Crystal, Space group, System, Method, Median free path (heat carriers) [nm], Median speed (heat carriers) [km/s], Median lifetime (heat carriers) [ps]
CrSnIrO6, P42nm, calculated at 300 K, r2SCAN+U, 140, 3.6, 33